crystal & symmetry & system & theory & remark & result \\
\hline
SnMgCu$_2$S$_4$ & I$\bar{4}$2m & V$_{Mg}$ defect & r2SCAN with HSE06 band edges & further charges may be stable & transition level above valence band (0/-1) 0.25 eV; transition level below conduction band (0/-1) 1.23 eV; transition level above valence band (-1/-2) 0.47 eV; transition level below conduction band (-1/-2) 1.01 eV \\
RuSiO$_6$ & P$\bar{1}$ & - & r2SCAN+rVV10 & - & density 3.27 g/cm³; energy above competing phases 104 meV/atom; cohesive energy 5.10 eV/atom \\
InZn$_2$Pt$_2$PdZr$_3$ & Amm2 & - & r2SCAN & - & field gradient's asymmetry (Pd) 0.99; quadrupole coupling size (Pd) 68.3 MHz; highest NQR line (Pd) 18.1 MHz; field gradient Vzz (Zn) -1.44 ×10²¹ V/m²; field gradient's asymmetry (Zn) 0.85 \\
Cmcm CrB(111) on P-1 Mg2V2O7(001) & - & - & r2SCAN+rVV10 & this method failed a lab check: work of separation & work of separation 0.78 J/m² \\